rhombohedral Pd₂AuBi₄ [R-3m, No. 166], at 2 gigapascals
functional: PBEsol
volume: 23.9 Å³ per atom

rhombohedral Na₃CaMg₃AlF₁₄ [R-3m, No. 166], hole carriers
functional: r2SCAN with spin–orbit coupling
remark: The holes are so heavy that they may hop rather than move in bands, which the calculation assumes
Seebeck coefficient at 900 K (doping 1e+18 per cm³): 930 μV/K
Seebeck coefficient at 900 K (doping 1e+19 per cm³): 732 μV/K
Seebeck coefficient at 900 K (doping 1e+20 per cm³): 534 μV/K
Seebeck coefficient at 900 K (doping 1e+21 per cm³): 337 μV/K

Nb3Te0.75Au0.25 [Pm-3n], random alloy
functional: r2SCAN
mixing energy: -0.7 meV/atom
interaction parameter: -0.014 eV per shared site
net spin moment: 0.00 μB/atom
density: 9.68 g/cm³
volume above Vegard's law: 0.1 %

tetragonal NiSi₃P₄ [I-42m, No. 121]
functional: HSE06 with spin–orbit coupling
undoped conductivity over relaxation time (a, 600 K): 0.0027 ×10¹⁸ per Ω m s
undoped conductivity over relaxation time (a, 900 K): 0.096 ×10¹⁸ per Ω m s
undoped conductivity over relaxation time (c, 600 K): 0.0021 ×10¹⁸ per Ω m s
undoped conductivity over relaxation time (c, 900 K): 0.070 ×10¹⁸ per Ω m s

tetragonal MgZnO₂ [I-42d, No. 122]
functional: r2SCAN+rVV10
shear modulus: 44 GPa
Young's modulus: 120 GPa

hexagonal La₃ZnAlS₇ [P6₃, No. 173], V_S, Wyckoff 6c, x = 0.1, y = 0.58, z = 0.27, in the chemical potential limit that most favors the defect
functional: r2SCAN with HSE06 band edges
remark: further charges may be stable
formation energy with Fermi level at valence band top (charge +2): -2.30 eV
formation energy with Fermi level at valence band top (charge +1): -0.13 eV
formation energy with Fermi level at valence band top (charge 0): 1.91 eV

Zr6CuGa2 [P-62m]
functional: r2SCAN
bulk modulus: 112 GPa

non-crystalline 67.5ZnO–22.7In₂O₃–9.8SnO₂ (mol%)
functional: r2SCAN+rVV10
remark: a learned potential made the glass
density: 6.189 g/cm³
Young's modulus: 104.040 GPa
mean coordination of the cations: 4.843
mean bond length: 2.067 Å
formation energy: -1.650 eV/atom

orthorhombic ScV₅Ru₆ [Cmmm, No. 65]
functional: r2SCAN with spin–orbit coupling
spin magnetisation: 0.21 T

rhombohedral Ba₃Mn₂IrO₉ (10-14) surface [R-3m, No. 166], 2 O termination above Ba, from the bulk band edges
functional: r2SCAN
surface ionization energy: 4.25 eV

non-crystalline 75.8TiO₂–24.2Nb₂O₅ (mol%)
functional: r2SCAN+rVV10
remark: a learned potential made the glass
Cahill-Pohl minimum thermal conductivity at 300 K: 1.0 W/(m K)
Cahill-Pohl minimum thermal conductivity at high temperature: 1.2 W/(m K)
longitudinal speed of sound: 5.48 km/s
transverse speed of sound: 2.97 km/s

Al2TiO5 [Cmc21], holes
functional: HSE06 with spin–orbit coupling
highest power factor over relaxation time (300 K): 26 ×10¹⁰ W/(m K² s)
highest power factor over relaxation time (600 K): 43 ×10¹⁰ W/(m K² s)
highest power factor over relaxation time (900 K): 49 ×10¹⁰ W/(m K² s)

non-crystalline 36.1In₂O₃–36.7SnO₂–27.2ZnO (mol%)
functional: r2SCAN
remark: a learned potential made the glass
static dielectric constant: 14.844

Hf5Cr [P4/mmm]
functional: PBEsol
energy of formation: 0.12 eV per atom

hexagonal CaNi₂Cu₃ [P6/mmm, No. 191]
functional: r2SCAN
interband ε2 (0.5 eV): 71
interband ε2 (0.75 eV): 47
interband ε2 (1 eV): 35
interband ε2 (1.25 eV): 23
interband ε2 (1.5 eV): 17
interband ε2 (2 eV): 14

rhombohedral CaSc₂TiO₆ [R3, No. 146], V_Ca
functional: r2SCAN with HSE06 band edges
transition level above valence band (-1/-2): 1.31 eV
transition level below conduction band (-1/-2): 3.90 eV

Fe2Pd8Pt [Immm]
functional: r2SCAN
field gradient Vzz (Fe): -2.02 ×10²¹ V/m²

orthorhombic BeSiAs₂ [Pmc2₁, No. 26]
functional: r2SCAN
energy of formation: -0.28 eV per atom

InI₃ (indium(III) iodide), ultrathin sheet
functional: PBEsol
computed smallest direct gap: 1.970 eV

triclinic WMo₂VTe₈ [P1, No. 1], Te_Mo⁰ (site 2 of 2), 24-atom cell, chemical potentials of the pure elements
functional: r2SCAN+rVV10
remark: doubtful
defect formation energy: 2.58 eV

monoclinic Sn₂VO₄F [P2₁, No. 4]
functional: r2SCAN+rVV10
volume: 13.3 Å³ per atom

monoclinic Mg₈Pd₂Si [C2/m, No. 12]
functional: r2SCAN
unscreened plasma energy of free electrons: 5.14 eV
least unscreened plasma energy over polarisations: 4.53 eV
lowest plasmon: 12.33 eV
plasmonic quality −ε1/ε2 at 633 nm: 0.55
sunlight absorbed by an opaque piece: 29 %
daylight through a 10 nm film: 20 %

tetragonal CoAg₂SnSe₄ [I-4, No. 82]
functional: PBEsol
remark: not the ground state
volume: 24.8 Å³ per atom

orthorhombic CeSbTe [Pnma, No. 62]
functional: r2SCAN+rVV10
computed band gap with spin-orbit coupling: 0.00 eV

orthorhombic CaMg₃Ni [Cmmm, No. 65]
functional: r2SCAN
nearest neighbours (Mg–Ni): 2.60 Å
nearest neighbours (Ca–Ni): 3.01 Å

Sc2GeTe4 [C2/m], (40-1) surface
functional: r2SCAN
surface energy: 0.23 J/m²

YSc2InC [P4/mmm]
functional: r2SCAN
resistivity times mean free path along worst axis: 469 ×10⁻¹⁶ Ω m²

orthorhombic Li₂CdSnS₄ [Pmn2₁, No. 31], Li_Sn
functional: r2SCAN with HSE06 band edges
zero phonon line (electron capture at charge 0): 1.80 eV
relaxation energy (electron capture at charge 0): 0.47 eV
mean phonon energy (electron capture at charge 0): 41 meV
lower bound on the Huang Rhys factor (electron capture at charge 0): 11.6
classical barrier to nonradiative capture (electron capture at charge 0): 0.94 eV
emission peak if radiative (electron capture at charge 0): 1.33 eV

Ti3Rh2In3 [P-62m], spin-orbit: if heavy
functional: phonons alone in r2SCAN, at 300 K
phonon-limited resistivity at 300 K: 55.55 μΩ cm
mean free path of electrons at 300 K in r2SCAN, with any correction for spin-orbit coupling: 5.7 nm

ZnScSe2 [P4/mmm], on the lattice of MgScSe2
functional: PBEsol
density of states within about 0.2 eV of the Fermi level: 0.423 states/eV per atom
mean Fermi velocity: 6.370 10⁵ m/s
Drude plasma energy (mean over directions): 4.981 eV
Drude plasma energy (in the basal plane): 5.279 eV
Drude plasma energy (along c): 4.322 eV
resistivity times mean free path, ρλ (mean over directions): 13.98 10⁻¹⁶ Ω m²

rhombohedral Al₃RhS₆ [R3, No. 146]
functional: HSE06
computed least direct gap: 2.67 eV
computed band gap with spin-orbit coupling: 2.50 eV

YTiZr [P3m1]
functional: r2SCAN
density of states within about 0.2 eV of the Fermi level: 1.607 states/eV per atom
mean Fermi velocity: 2.385 10⁵ m/s
Drude plasma energy (mean over directions): 3.619 eV
Drude plasma energy (in the basal plane): 3.826 eV
Drude plasma energy (along c): 3.163 eV
resistivity times mean free path, ρλ (mean over directions): 10.97 10⁻¹⁶ Ω m²